crystal & symmetry & theory & closest Pd–Pd contact distance [Å] & distance between the nearest lutetium and palladium atoms [Å] & distance between the nearest palladium and indium atoms [Å] \\
\hline
Lu2Pd2In & P4/mbm, tetragonal & DFT-r2SCAN & 2.77 & 2.80 & 3.00 \\